DFT results

Q: What does DFT (PBEsol) give for Al₂GaPN₂ (#156)?
A: The unit cell volume (6 atoms) is 81.69 Å³.

Q: What does hybrid DFT (HSE06) give for Ti₂WNbC₄ (#160)?
A: The unit cell volume (hexagonal axes) is 246.9 Å³, the number of formula units Z is 3 and the volume per atom is 10.29 Å³.

Q: What does PET-MAD-S 1.6 (machine-learned potential) give for Sn₂Ge₃S₂Te₃ (#8)?
A: The unit cell volume (20 atoms) is 546.0 Å³.

Task: estimate the r²SCAN+rVV10 result for ZrNd₃Na₃Se₈ (#166).
Answer: unit cell volume (hexagonal axes) 1247 Å³ and number of formula units Z 3

Task: estimate the MACE-MPA-0 (machine-learned potential) result for Cd₂AgY₃ (#164).
Answer: unit cell volume 154.6 Å³ and number of formula units Z 1

Task: estimate the DFT (PBEsol) result for Mo₃Ru (#11).
Answer: unit cell volume (Z = 2) 120.2 Å³ and volume per atom 15.03 Å³

Task: estimate the r²SCANh result for V₃Ca₅O₁₃ (#176).
Answer: unit cell volume 578.3 Å³ and number of atoms in the cell 42

Task: estimate the DFT (PBEsol) result for Bi₂K₃Cs₃ (#156).
Answer: unit cell volume (8 atoms) 393.8 Å³ and volume per atom 49.23 Å³

Q: What does DFT (r2SCAN) give for ScHfNi (Pnma)?
A: The unit cell volume (12 atoms) is 221.6 Å³.

Task: estimate the GFN1-xTB (tight binding) result for Ga5P2As2Sb (Imm2).
Answer: unit cell volume 486.1 Å³ and number of formula units Z 2

Task: estimate the DFT (r2SCAN) result for Ir₂MgY₂ (#71).
Answer: unit cell volume 208.8 Å³, number of formula units Z 2 and volume per atom 20.88 Å³

Q: What does DFT (PBE) give for Zn₃MgTe₄ (#156)?
A: The unit cell volume is 245.9 Å³, the number of formula units Z is 1 and the volume per atom is 30.73 Å³.